the study of adsorption in HSE06+D4 (starting from r²SCAN+rVV10's structures) run on NiV9O15 [P-1], (01-2) facet finished: CO adsorption energy (HSE06+D4) = -0.91 eV